Calculated properties

According to DFT-r2SCAN, C on Si's site next to interstitial O in zinc-blende SiGe (F-43m) (an ordered alloy) (remark: C_Si–O_i(0) can rearrange into a lower defect; C_Si(0) can rearrange into a lower defect) has a complex binding energy for (C_Si-O_i)^× formed from C_Si^× + O_i^× (isolated defects minus complex) of 0.46 eV.
According to G0W0 from r²SCAN, with spin-orbit coupling where it matters, averaged at 300 K, over all directions, ordered Hf0.5Zr0.5O2 (#115) has a direction-averaged hole mass from G0W0 of 1.84 m0.
According to DFT-r2SCAN, PdPt2F9 (#5) has an average on-site force constant of Pd of 101 N/m, an average on-site force constant of Pt of 701 N/m and an average on-site force constant of F of 139 N/m.
According to r²SCAN+rVV10, CaLa2Bi2 (#127) has a plasma energy of 1.37 eV, an rms electron group velocity at E_F of 2.94 ×10⁵ m/s, a ρ_0 × λ of 80.6 ×10⁻¹⁶ Ω m², a lowest plasma frequency ω_p of 1.15 eV, a Drude plasma energy (maximum over directions) of 1.47 eV and a ρλ product along the best axis of 68.7 ×10⁻¹⁶ Ω m².
At the DFT-r2SCAN level, Ga2Al2Sn (#139) shows a bandwidth of hyperbolic dispersion of 0.00 eV and an average interband ε₂ between 800 and 2500 nm of 80.
According to DFT-r2SCAN, ZnCr5Se8 (#216) (temperature: 300 K) has a 50% quantile of the κ_L-weighted phonon frequency distribution of 42 1/cm and a 90% quantile of the κ_L-weighted phonon frequency distribution of 96 1/cm.
At the DFT-r2SCAN level, the TiFePt2 (101) surface (#139) (half a layer of Ti termination above Pt) shows an outward relaxation of surface Ti atoms relative to the slab center of -0.26 Å.
At the DFT-r2SCAN level, TbRh2Si2 (I4/mmm) shows a compression modulus of 166 GPa.